DFT results

With hybrid DFT (HSE06), we obtain for the (110) surface of Cu2Ga2Te3Se (C2) (ending in Te over Ga, from the bulk band edges) a surface electron affinity of 3.87 eV.

Calculations on the (001) face of wolframite-type GaTaO₄ (12.4 Å thick) with hybrid DFT (HSE06) yield a surface electron affinity of 3.30 eV.

With r2SCAN+rVV10, we obtain for the (10-12) surface of Rb3Sb2Br9 (P-3m1) (ending in half a plane of Br over Sb, from the bulk band edges) a surface electron affinity of 3.92 eV.

With r2SCAN+rVV10, we obtain for the (213̄0) face of wurtzite CuI (#186) (terminated by CuI over CuI, from the bulk band edges) a surface electron affinity of 3.29 eV. Experiment gives CuI (F-43m) a surface electron affinity of 3 eV.

Calculations on the (010) surface of CuAlSeS (Cc) (ending in AlSeS over Cu, from the bulk band edges) with hybrid DFT (HSE06) yield a surface electron affinity of 3.40 eV.

Calculations on the (11-2) surface of BaSF (C2/m) (ending in F over BaS, from the bulk band edges) with hybrid DFT (HSE06) yield a surface electron affinity of 1.18 eV.

With mBEEF, we obtain for the (112̄0) face of SrCa₂N₂ (#164) (11.8 Å thick) a surface electron affinity of 2.06 eV.

Calculations on the (110) surface of Zn2GeSiAs4 (I-4) (ending in ZnSiAs2 over ZnGeAs2, from the bulk band edges) with hybrid DFT (HSE06) yield a surface electron affinity of 3.95 eV.

With hybrid DFT (HSE06), we obtain for the (001) face of BaMg₂O₃ (#71) (terminated by BaO over Mg, from the bulk band edges) a surface electron affinity of -0.68 eV.

Calculations on the (112̄0) face of SrTiF₆ (#166) (7.2 Å thick) with DFT (r2SCAN) yield a surface electron affinity of 4.63 eV.

With DFT-LDA, we obtain for the (11-20) surface of Sn4GeTe5 (R-3m) (8.8 Å film) a surface electron affinity of 4.30 eV.

With r2SCAN+rVV10, we obtain for the (101̄) face of Bi₃AsSe₃ (#11) (terminated by half a plane of Bi over Se, half a plane of As, half a plane of Bi and Bi, from the bulk band edges) a surface electron affinity of 3.76 eV.

With DFT-LDA, we obtain for a sheet of RhTeBr (C2/m) (1 layer) a surface electron affinity of 4.58 eV.

Calculations on the (110) face of CaIrO3-type MgSiO₃ (5.2 Å thick) with DFT (r2SCAN) yield a surface electron affinity of 2.72 eV.

Calculations on the (001) face of RbMnO₄ (#62) (11.4 Å thick) with hybrid DFT (HSE06) yield a surface electron affinity of 4.91 eV.

With DFT (r2SCAN), we obtain for the (001) face of Al₇BN₈ (#8) (terminated by N over Al₂N, from the bulk band edges) a surface electron affinity of 1.47 eV.

With hybrid DFT (HSE06), we obtain for the (100) surface of Rb5GeP3 (Pnma) (ending in Rb over Rb and P, from the bulk band edges) a surface electron affinity of 1.24 eV.

With DFT (r2SCAN), we obtain for the (001) surface of CaC2O4 (Pmna) (ending in CaO over 2 O, from the bulk band edges) a surface electron affinity of 2.06 eV.

With hybrid DFT (HSE06), we obtain for the (100) face of Ca₆GeO₈ (#225) (terminated by Ca₂GeO₄ over O, from the bulk band edges) a surface electron affinity of 1.34 eV.

With DFT (r2SCAN), we obtain for the (110) face of BaNb₈O₁₄ (#55) (terminated by Nb over 2 O, from the bulk band edges) a surface electron affinity of 4.25 eV.

Calculations on the (10-1) surface of alpha-SnF2 (C2/c) (ending in F over F, from the bulk band edges) with DFT (r2SCAN) yield a surface electron affinity of 2.17 eV.

Calculations on the (100) surface of Ca3Cr3(PO4)4 (P-1) (ending in Ca over O, from the bulk band edges) with r2SCAN+U yield a surface electron affinity of 1.47 eV.

Calculations on the (201) face of Cs₂PdH₄ (#136) (terminated by H over half a plane of Cs, H and Pd, from the bulk band edges) with r2SCAN+rVV10 yield a surface electron affinity of 1.27 eV.

Calculations on the (011) face of BaCuScSeS₂ (#63) (terminated by Cu over SeS, from the bulk band edges) with DFT (r2SCAN) yield a surface electron affinity of 4.06 eV.